Computed values

1. type-VIII clathrate Si: r2SCAN E_above_hull 108 meV per atom, cohesive energy (E$_{coh}$) 4.56 eV per atom, density ρ 2.11 g cm⁻³; vs experiment: Si (Fd-3m): cohesive energy 455.6 kJ/mol (298 K); Si (cubic, Fd-3m): density 2.33 g/cm³ (298 K)
2. Bi$_2$MoSbO$_8$ [Cmmm]: r2SCAN+U E_above_hull 143 meV per atom, density ρ 7.50 g cm⁻³, heat of formation with spin-orbit effects included -1.474 eV per atom